First-principles data

* Na₂ErSbTe₄ (space group No. 10): r²SCAN+rVV10 shifted to the HSE06 gap (remark: 4f levels left out) theoretical onset above band gap 0.45 eV, onset of direct absorption at 10 per μm 2.17 eV, direct absorption at 589 nm 6.1 per μm, efficiency of an ideal solar cell 0.5 μm thick by direct absorption 19.3 %
* K₂TiBr₄Cl₂ (space group No. 12): r²SCAN+rVV10 shifted to the HSE06 gap theoretical onset above band gap 0.24 eV, onset of direct absorption at 10 per μm 3.02 eV, direct absorption at 589 nm 0.00 per μm, efficiency of an ideal solar cell 0.5 μm thick by direct absorption 6.4 %